tetragonal copper iron selenide in P-42m, (110) face, terminated by a half layer of FeSe, with CuSe beneath, from the bulk band edges | HSE06 | surface electron affinity 4.64 eV
zinc blende CaAs | r2SCAN | ΔE_f -0.38 eV atom⁻¹
CdSnGeZnSe4 in Pm | PBEsol | directionally averaged hole effective mass (harmonic mean) 0.556 m0 | shear modulus (VRH average) 13.62 GPa | Hill Young's modulus E_H 35.65 GPa | VRH Poisson's ratio 0.309 | polycrystalline P-wave velocity 2.954 km s⁻¹
tetragonal SnZrO4 in I-4m2, (001) biaxial strain, ε = +1.6% | HSE06+BSE | lowest direct exciton binding energy 0.439 eV | energy of the lowest optically active exciton 4.646 eV | n at 589 nm including e–h interaction 2.093
tetragonal AuNiCr2 in P4/mmm, +2.4% uniaxial strain parallel to [110] | rev-vdW-DF2 | N(E) within ~0.4 eV of E_F 1.091 states/eV per atom | maximum atom-resolved spin moment 2.190 μ_B
tetragonal AlFeHf4 in P4/mcc | r2SCAN | Hf 5d orbital occupancy per atom 3.0 | Hf 5d-band center vs. E_F (occupied states) -1.65 eV | Fe 3d orbital occupancy per atom 6.9 | Fe 3d-band center vs. E_F (occupied states) -1.87 eV | Al 3p orbital occupancy per atom 2.5 | Al 3p-band center vs. E_F (occupied states) -2.37 eV
rhombohedral Zn2CuLa in R3m, using the LaPtZn2 cell parameters | WC | N(E) within ~0.2 eV of E_F 0.756 states/eV per atom | average band velocity magnitude at E_F 3.631 10⁵ m/s
monoclinic ordered Hf2CuAs0.5P0.5 in Pm | r2SCAN | unscreened intraband plasma energy 3.93 eV | lowest principal unscreened plasma frequency 2.45 eV | energy of the lowest plasmon mode 18.58 eV | α_s (opaque sample) 51 % | fraction of daylight transmitted by a 10-nm-thick film 33 % | spectral extent of optical hyperbolicity 0.00 eV
Cu2NiSbS4 in I-42m | r2SCAN | theoretical density 4.70 g cm⁻³
Rh2Pt8Zn in C2/m | r2SCAN | ΔE_f -0.14 eV atom⁻¹
monoclinic VSr2N3 in C2/c, Si at the N position, Wyckoff position 8f (0.22, 0.34, 0.37), at the chemical potential limit most favorable to the defect | r2SCAN with HSE06 band edges | formation energy with the Fermi level at midgap 2.47 eV
orthorhombic CoMg14CaO16 in Pmmm | r2SCAN+U | principal EFG component V_zz at the Ca site -4.09 ×10²¹ V/m² | Ca-site field-gradient asymmetry parameter 0.02 | magnitude of C_Q(Ca) 4.04 MHz | highest Ca NQR frequency 0.865 MHz | principal EFG component V_zz at the Co site 10.3 ×10²¹ V/m² | Co-site field-gradient asymmetry parameter 0.57
NaZn2GaS4 in I-42m | HSE06 | theoretical energy gap 3.34 eV
SrCu6Al6 in Immm | r2SCAN | principal EFG component V_zz at the Sr site -1.23 ×10²¹ V/m² | Sr-site field-gradient asymmetry parameter 0.44 | magnitude of C_Q(Sr) 9.10 MHz | highest Sr NQR frequency 1.49 MHz
AlAs (111)A on top of AlP (111)B, coincidence cell 3 | r2SCAN+rVV10 with dielectric-dependent hybrid r2SCAN band edges (remark: not checked against measurements) | valence band lineup (AlAs measured from AlP) 0.67 eV | conduction band lineup (AlAs measured from AlP) 0.36 eV
orthorhombic BiSr6Se4 in Cmcm | r2SCAN+rVV10 | interstitial electron count per f.u. 0.32
In2MoO6 in P42/mnm, Mo on In's site | r2SCAN with HSE06 band edges (remark: further charges may be stable; Its formation energy is below zero at every Fermi level, so either the crystal takes up this defect in bulk, or a competing phase that would limit it isn't listed) | (2+/3+) defect level above the top of the valence band 1.83 eV | (2+/3+) defect level below the bottom of the conduction band 0.49 eV
tetragonal NbCrGaO6 in P4_2nm, (101) face, O-terminated, with Cr, O, O and Nb beneath and, on the other side, O-terminated, with Ga beneath | r2SCAN | mean surface energy γ 0.99 J/m² | average of the principal surface stresses (mean of both faces, tension positive) -1.7 N/m
monoclinic V2HoCaO6 in Pc | HSE06 (remark: 4f levels left out) | theoretical E_g^dir 2.02 eV
LaOs4B4 in P42/n, (100) surface, ending in half a plane of La over Os | r2SCAN | direction-averaged surface stress (tensile positive) 0.5 N/m
orthorhombic Pd2CuO3 in Cccm, temperature: 300 | Boltzmann equation in r2SCAN+rVV10 (remark: without scattering by spins) | isotropically averaged lattice contribution to the thermal conductivity at 300 K (vdW-corrected r2SCAN) 58.5 W/(m·K) | minimum principal component of κ_ph(300 K) from the BTE at the r²SCAN level 48.65 W/(m·K) | κ_L anisotropy (max/min) at 300 K from the r²SCAN phonon BTE 1.36
crystalline Mo3HfN4/amorphous ZrO2 | r2SCAN (remark: a learned potential made the glass) | work function of the metal surface exposed by separating the interface 3.291 eV | unrelaxed work of separation 2.541 J/m²
rhombohedral MoSSe in R3m, two-dimensional crystal, 4 monolayers | HSE06+D3 | nearest-neighbor distance averaged over all atoms 2.427 Å | thickness between the outermost atoms 22.26 Å | average interlayer spacing 6.333 Å
monoclinic ordered In0.75Ga0.25TaO4 in C2 | PBEsol | directionally averaged hole effective mass (harmonic mean) 2.191 m0